* SSeZr (space group Pmn2₁): r2SCAN+rVV10 formation enthalpy -1.68 eV per atom
* cubic Rb₂S(110)/cubic PtP₂(110): r2SCAN+rVV10 with HSE06 band edges valence-band offset (Rb₂S minus PtP₂) -1.70 eV, conduction-band offset (Rb₂S minus PtP₂) -0.50 eV
* NiO₉P₂V (space group Pnma): r2SCAN+U net magnetic moment μ 0.00 μ_B/atom
* Fe₃S₂Sn₂ (space group R-3m), 119Sn Mössbauer parameters: r2SCAN mean isomer shift δ with respect to CaSnO₃ or SnO₂ 2.43 mm/s
* In2TiO5 (space group Pnma), N on O's site, site 4c at 0.44 0.25 0.68, in the growth that favours it most: r2SCAN with HSE06 band edges defect formation energy ΔHD,q (q = +3, EF = EV) -1.28 eV, defect formation energy ΔHD,q (q = +1, EF = EV) 1.78 eV, defect formation energy ΔHD,q (q = 0, EF = EV) 3.01 eV, defect formation energy ΔHD,q (q = -1, EF = EV) 4.59 eV
* Br₄Cs₂O₂Pu (space group P2₁/c): r2SCAN+U energy above the convex hull 91 meV/atom, density 4.62 g/cm3
* AuRhO2 (space group P63/mmc): r2SCAN single-axis rms displacement u_rms (Au, 0 K) 0.032 Å, single-axis rms displacement u_rms (Rh, 0 K) 0.028 Å, single-axis rms displacement u_rms (O, 0 K) 0.048 Å
* As₂Hg₃In₃PSe₃ (space group Cm), (010)-plane biaxial strain: +1.5%: HISS+SOC computed E_gap 0.48 eV
* MgSe (space group R3m), +1% uniaxial strain along [1-100]: r2SCAN a-axis lattice constant 4.243 Å, c lattice constant 30.67 Å, density 3.251 g/cm3, average nearest-neighbor distance 2.576 Å, shortest center-to-vertex distance in the Se coordination polyhedron 2.575 Å, distance from Se to its farthest first-shell neighbor 2.584 Å; vs measured: unstrained MgSe (rock salt, Fm-3m): density 4.2 g/cm³
* Ti10RhSb5 (space group I422): r2SCAN bandgap calculated with spin–orbit coupling (SOC) 0.00 eV
* Hg·NH3 (space group Aem2): r2SCAN+rVV10 plasma frequency ωp 2.25 eV, square root of the mean-square Fermi velocity 6.69 ×10⁵ m/s, ρλ 70.2 ×10⁻¹⁶ Ω m², minimum plasma frequency 0.13 eV, maximum Drude plasma frequency 2.86 eV, product of resistivity and electron mean free path along the most favourable axis 44.4 ×10⁻¹⁶ Ω m²
* Fe17O18 (space group P-1): r2SCAN+U net magnetic moment μ 0.00 μ_B/atom
* Li₂N₂Np (space group P-3m1): r2SCAN electric field gradient Vzz at Li -0.101 ×10²¹ V/m², EFG asymmetry parameter η at the Li site 0.00, magnitude of CQ(Li) 0.097 MHz, highest Li NQR frequency 0.049 MHz, electric field gradient Vzz at N 0.24 ×10²¹ V/m², EFG asymmetry parameter η at the N site 0.00
* CsCu₃S₂ (space group P-3m1), at T = 300 K: r2SCAN+rVV10 frequency ω at which the normalized cumulative κL reaches 50% 38 cm⁻¹, frequency ω at which the normalized cumulative κL reaches 90% 77 cm⁻¹
* Ga₂InN₅Y₂ (space group I4mm): PET-OMAD-S (machine-learned potential) (remark: without LO-TO splitting) highest optical phonon frequency at Γ 761 cm⁻¹
* BrCl₅CsSiTl (space group Imm2), at the lattice parameters of CsTlGeCl₅Br: HSE06 (remark: without LO-TO splitting) highest optical phonon frequency at Γ 418 cm⁻¹
* AlO₄Ta (space group Pnc2), hole carriers: r2SCAN+SOC thermoelectric power at 600 K and a carrier density of 1e+18 cm⁻³ 720 μV K⁻¹, thermoelectric power at 600 K and a carrier density of 1e+19 cm⁻³ 522 μV K⁻¹, thermoelectric power at 600 K and a carrier density of 1e+20 cm⁻³ 325 μV K⁻¹, thermoelectric power at 600 K and a carrier density of 1e+21 cm⁻³ 143 μV K⁻¹
* AsBiCa₄I₂ (space group P2/m): r2SCAN+rVV10 Ca–As nearest-neighbor distance 2.92 Å, Ca–Bi nearest-neighbor distance 3.07 Å, Ca–I nearest-neighbor distance 3.36 Å
* CuIr₃ (space group R-3m): PBEsol+SOC intrinsic resistivity at 300 K 8.7 uOhm cm
* SSeTlY (space group P-6m2), -3.6% uniaxial deformation along [0001]: HSE06 lowest optical-branch frequency at the BZ center (negative for an imaginary mode) 36.00 cm⁻¹
* Co₂HfS₈Zr₂ (space group C2/m), at the lattice parameters of Mn₂HfZr₂S₈: HSE03 net magnetic moment μ 0.15 μ_B/atom
* AsCdCl₆Rb (space group P312): r2SCAN+rVV10 n(As 4p) per atom summed over filled states 2.2, n(Cl 3p) per atom summed over filled states 5.5, occupied Cl 3p band center relative to the valence band maximum -1.88 eV
* As₂O₈Sr₃(01-12) surface (space group R-3m), top layer O, then Sr, O and As, from the bulk band edges: r2SCAN surface IP 6.72 eV
* W3NbGeSi7 (space group P4mm): PBEsol lowest optical-branch frequency at the BZ center (negative for an imaginary mode) 90.04 cm⁻¹, phonon-limited basal-plane resistivity at 300 K 16.64 uOhm cm, phonon contribution to the c-axis resistivity at 300 K 33.10 uOhm cm, λep 0.182, electron mean free path at 300 K 16.66 nm
* Sr2Eu2SnF10 (space group I4/mmm): r2SCAN formation enthalpy -3.79 eV per atom
* AgGaO₄Si (space group I-4): r2SCAN bulk modulus 87 GPa
* Cs3Ce2YS6 (space group C2/m): r2SCAN+rVV10 energy above the convex hull 6 meV/atom, cohesive energy per atom 4.96 eV per atom, density 4.35 g/cm3
* CrCuS₂(11-20) surface (space group R3m), top layer CrCuS2, then CrCuS2, from the bulk band edges: HSE06 surface IP 5.81 eV
* Zr2TlC (space group P63/mmc), (0001) surface, ending in Zr over C and, on the other side, ending in Tl over Zr: r2SCAN averaged surface energy E_surf 1.68 J/m², directionally averaged mean tensile surface stress f 2.3 N/m
* Hf3NbFe8 (space group R3m): r2SCAN worst-axis resistivity scaling figure of merit ρ0 × λ 16.6 ×10⁻¹⁶ Ω m², spin polarisation of the current 9 %
* BaCa₂MgO₈Si₂ (space group P-3), hydrogen interstitial (Hᵢ): r2SCAN with HSE06 band edges (+1/-1) level relative to the valence band maximum 4.54 eV, (+1/-1) level's depth below the conduction band minimum 2.40 eV
* Sr2Ni5Cu5 (space group Pmmm): r2SCAN (remark: metallic, and in good metals electrons carry most of the heat) K/μ 2.12, longitudinal wave velocity 4.98 km/s, speed of sound (transverse waves) 2.68 km/s, average sound speed v_avg 2.99 km/s, characteristic Debye temperature Θ 364 K, κL,min 0.96 W/mK